First-principles data

r²SCAN+rVV10 predicts that (NH4)2CuF4·2H2O in No. 15 has an energy above hull of 3 meV/atom, a cohesive energy of 3.56 eV/atom and a density of 2.19 g/cm³.